First-principles data

interstitial O at the type-A NiSi2(111)/Si(111) interface, sheet concentration of 1.95×10¹⁴ atoms/cm² by hybrid DFT (HSE06) (remark: an idealized interface; the same calculation in r2SCAN failed its lab check) => n-type Schottky barrier Φ_Bn 0.77 eV, Schottky barrier height for holes 0.38 eV
I4/mmm MoSi2(001) on Pa-3 PtP2(110) by r²SCAN+rVV10 with HSE06 band edges (remark: this method failed a lab check: a barrier's change between two metals on one substrate) => Schottky barrier height for electrons 0.985 eV, Schottky barrier height for holes 0.772 eV
Cu(110) [Fm-3m] contact to Sr3SiO5(101) [P4/ncc], lattice match 2 by r²SCAN+rVV10 with HSE06 band edges (remark: this method failed a lab check: a barrier's change between two metals on one substrate) => Schottky barrier height for electrons 2.55 eV, Schottky barrier height for holes 3.06 eV
Ti(10-10) [P63/mmc] contact to Ag2SiO3(011) [P212121] by r²SCAN+rVV10 with HSE06 band edges (remark: this method failed a lab check: a barrier's change between two metals on one substrate) => Schottky barrier height for electrons 0.384 eV, Schottky barrier height for holes 1.64 eV
CoSi on Ga2AsP(001) by r²SCAN with HSE06 band edges (remark: this method failed a lab check: a barrier's change between two contacts on one III–V crystal; this method failed a lab check: a barrier's change between two nitrides or other such compounds on Si or Ge) => Schottky barrier height for electrons 1.08 eV, Schottky barrier height for holes 0.724 eV
TiSi on CdTe(110) by r²SCAN with HSE06 band edges (remark: this method failed a lab check: a barrier's change between two contacts on one III–V crystal; this method failed a lab check: a barrier's change between two nitrides or other such compounds on Si or Ge) => Schottky barrier height for electrons 0.158 eV, Schottky barrier height for holes 1.09 eV
Ni3Sn4(001) [C2/m] contact to Mg3P2(100) [Ia-3] by r²SCAN+rVV10 with HSE06 band edges (remark: this method failed a lab check: a barrier's change between two metals on one substrate) => Schottky barrier height for electrons 0.67 eV, Schottky barrier height for holes 1.56 eV
Sn(100) coating on Hf-terminated SrHfO3(010) by r²SCAN+rVV10 with HSE06 band edges => Schottky barrier height for electrons 2.30 eV